Task: estimate the r2SCAN result for AgCu2F8La (#82).
Answer: magnetization 0.14 T

Task: estimate the r2SCAN result for Mg3Sc (#123).
Answer: magnetization 0.080 T and spin polarisation at the Fermi level 24 %

Task: estimate the r²SCAN+U result for Cs2CrCl5·4H2O (C2/c).
Answer: magnetization 0.096 T

Task: estimate the r2SCAN result for CaGe6Mn6 (#191).
Answer: magnetization 0.84 T and spin polarisation at the Fermi level -55 %

Task: estimate the r2SCAN result for CoFeTi2 (#123).
Answer: magnetization 0.21 T and spin polarisation at the Fermi level 53 %

Task: estimate the r²SCAN+rVV10 result for Cl6LiPaRb (#163).
Answer: magnetization 0.041 T

Q: What does r2SCAN give for InSe2Ti (#187)?
A: The magnetization is 0.12 T and the spin polarisation at the Fermi level is 44 %.

Task: estimate the r2SCAN result for In5Sc6Ti (#65).
Answer: magnetization 0.16 T and spin polarisation at the Fermi level -17 %

Q: What does r2SCAN give for La7Rh2Te2 (#8)?
A: The magnetization is 0.008 T and the spin polarisation at the Fermi level is -13 %.

Q: What does r²SCAN+rVV10 give for Eu3H4O5 (#164)?
A: The magnetization is 1.58 T and the spin polarisation at the Fermi level is 95 %.

Q: What does r²SCAN+U give for BaCeCl5 (#15)?
A: The magnetization is 0.061 T.

Task: estimate the r²SCAN+U result for CMnNa2O7P (#11).
Answer: magnetization 0.31 T

Q: What does r²SCAN+U give for CrGaO6V2 (#146)?
A: The magnetization is 0.12 T.

Q: What does r²SCAN+U give for Cs3PuO4(OH)2·3H2O (C2/c)?
A: The magnetization is 0.040 T.

Task: estimate the r²SCAN+rVV10 result for KMnTe2 (#119).
Answer: magnetization 0.36 T and spin polarisation at the Fermi level 100 %

Q: What does r²SCAN+U give for LiTlNpCl6 (P-31c)?
A: The magnetization is 0.13 T.